With r2SCAN+rVV10 with dielectric-dependent hybrid r2SCAN band edges, we obtain for CdGeAs$_{2}$(110) covered by InGaAs$_{2}$(112) [zincblende (110)], coincidence cell 3 (remark: not checked against measurements) a VBO (InGaAs$_{2}$ relative to CdGeAs$_{2}$) of 0.04 eV and a CBO (InGaAs$_{2}$ relative to CdGeAs$_{2}$) of 0.17 eV.
With r2SCAN+rVV10 with HSE06 band edges, we obtain for CaF$_{2}$(110) covered by NaMgF$_{3}$(001) a VBO (NaMgF$_{3}$ relative to CaF$_{2}$) of -1.24 eV and a CBO (NaMgF$_{3}$ relative to CaF$_{2}$) of -1.13 eV.
With DFT-HSE06, we obtain for Pr$_{5}$C$_{2}$Br$_{9}$ (P2$_{1}$/c, no. 14) (remark: 4f levels left out) a computed electronic band gap of 2.1 eV.
Calculations on a (001)-oriented surface of Ba$_{2}$Mn$_{3}$As$_{2}$O$_{2}$ (I4/mmm, no. 139) (a half-occupied layer of Ba termination above MnO$_{2}$ and, on the other side, a half-occupied layer of Ba termination above As) with DFT-r2SCAN yield an average surface energy of the two slab faces of 0.86 J/m^2 and a tensile surface stress averaged over both faces and all in-plane directions of 0.7 N/m.
With r2SCAN+rVV10, we obtain for HfWO$_{5}$ (P$\bar{1}$, no. 2) a cell volume per atom of 12 Å^3/atom.
Calculations on Cu$_{5}$Zn (P$\bar{6}$2m, no. 189) with DFT-r2SCAN yield a modulus of rigidity (G) of 52.7 GPa, a modulus of elasticity in tension of 142 GPa, a Poisson ratio of 0.35, a density of 9.03 g cm⁻³, a bulk modulus (K) of 154 GPa and a universal anisotropic index of 0.45.
With r2SCAN+rVV10 with HSE06 band edges, we obtain for interstitial In in wurtzite InP (P63mc) (in the growth that favours it most) a formation energy (charge +2, Fermi level at VBM) of 1.25 eV, a formation energy (charge +1, Fermi level at VBM) of 1.50 eV and a formation energy (charge 0, Fermi level at VBM) of 2.96 eV.
With DFT-HSE06, we obtain for HfTiGe$_{2}$O$_{8}$ (I$\bar{4}$m2, no. 119) a computed minimum direct band gap of 4.70 eV, a computed band gap with SOC of 4.50 eV and a computed direct gap E$_{g}$,dir with spin-orbit coupling included of 4.70 eV.
With DFT-r2SCAN, we obtain for Ti2Ni4GaAl (P4/mmm) an asymmetry parameter of the electric field gradient at Al of 0.00, an abs(C$_{Q}$) for Al of 0.182 MHz and a highest ν$_{NQR}$(Al) of 0.055 MHz.
Calculations on a (100)-oriented surface of PbCdZn$_{2}$Se$_{4}$ (I$\bar{4}$, no. 82) (15.3 Å film) with r2SCAN+SOC (remark: doubtful: it includes the strain energy of another functional's geometry) yield a γ$_{surf}$ of 0.3 J/m^2.
Calculations on TiCr$_{2}$ (Fd$\bar{3}$m, no. 227) with DFT-r2SCAN yield a real part ε$_{1}$ of the complex permittivity for 633 nm light of -8.0 and an optical dielectric constant (imaginary part, 633 nm) of 47.
With DFT-r2SCAN, we obtain for La$_{3}$PN$_{5}$ (I4/mcm, no. 140) a Drude plasma frequency of 2.01 eV, an rms electron group velocity at E$_{F}$ of 2.61 ×10⁵ m/s, a resistivity–mean free path product (ρλ) of 35.2 ×10⁻¹⁶ Ω m², a minimum plasma frequency of 1.58 eV, a maximum Drude plasma frequency of 2.19 eV and a ρλ along the most favorable axis of 32.4 ×10⁻¹⁶ Ω m².
With r2SCAN+U, we obtain for Mn$_{15}$O$_{20}$Br$_{6}$ (Fm$\bar{3}$m, no. 225) (at 300 K) (remark: These force constants put the top of the spectrum at 667 cm⁻¹, where frozen waves give 708, so the fit is doubtful) a third-order force as a percentage of the second-order force for classical thermal displacements of 15, a percent of heat-carrying phonon scattering due to four-phonon processes of 5 and a percentage of lattice thermal conductivity from wave-like tunnelling of 7.
With HSE06+SOC, we obtain for electrons in arsenopyrite-type rhodium diphosphide a 600 K Seebeck coefficient when doped to 1e+18 carriers per cubic centimeter of -697 uV/K, a 600 K Seebeck coefficient when doped to 1e+19 carriers per cubic centimeter of -535 uV/K, a 600 K Seebeck coefficient when doped to 1e+20 carriers per cubic centimeter of -340 uV/K and a 600 K Seebeck coefficient when doped to 1e+21 carriers per cubic centimeter of -163 uV/K.
With r2SCANh+SOC, we obtain for In4P2AsSb (P3m1) a cell volume per atom of 28 Å^3/atom.
Calculations on Ti$_{2}$MnNiPd$_{2}$Al$_{2}$ (P$\bar{4}$m2, no. 115) with DFT-r2SCAN yield an ε″ (interband, 0.5 eV) of 38, an ε″ (interband, 0.75 eV) of 24, an ε″ (interband, 1 eV) of 21, an ε″ (interband, 1.25 eV) of 20, an ε″ (interband, 1.5 eV) of 22 and an ε″ (interband, 2 eV) of 23.
Calculations on alpha-thorium with DFT-r2SCAN yield a formation enthalpy of 0.0 eV per atom.
Calculations on Y$_{2}$CS (P6$_{3}$/mmc, no. 194) with DFT-r2SCAN yield a m$_{n}$* parallel to the (001) plane of 0.22 m_0 and an electron effective mass m$_{e}$* along the c direction of 0.64 m_0.
Calculations on Y$_{3}$RhC$_{4}$ (Immm, no. 71) with DFT-r2SCAN yield a wavelength of the reflectance dip of 700 nm and a dip reflectivity R$_{dip}$ of 38 %.
Calculations on the (11-20) surface of Ga2BP3 (P3m1) (7.3 Å film) with WC yield a computed lowest direct bandgap of 1.027 eV.
Calculations on TlBa$_{4}$SbO$_{8}$ (Cmmm, no. 65) with DFT-r2SCAN yield a cell volume per atom of 17 Å^3/atom.
With DFT-r2SCAN, we obtain for La$_{2}$ZnAs$_{4}$ (I$\bar{4}$m2, no. 119) an ε″ (interband, 3 eV) of 13 and an ε″ (interband, 5 eV) of 8.9.
Calculations on SrCaYAgSe$_{4}$ (P2/m, no. 10) (+1.6% biaxial strain in the (001) plane) with DFT-PBEsol yield a cell volume per atom of 26 Å^3/atom.
With DFT-r2SCAN, we obtain for Y2NiRuZn (Imm2) an Y 4d PDOS at E$_{F}$ (states/eV/Y atom) of 0.59, a Ni 3d PDOS at E$_{F}$ (states/eV/Ni atom) of 0.49, a Ru 4d PDOS at E$_{F}$ (states/eV/Ru atom) of 0.75 and a Zn 3d PDOS at E$_{F}$ (states/eV/Zn atom) of 0.015.